Simulation summary

At the RPBE level, tetragonal thallium indium telluride shows a unit-cell volume (Z = 4) of 605.6 Å³. At the DFT (r2SCAN) level, IrSn (P6̄2m) shows a unit cell volume (6 atoms) of 119.3 Å³.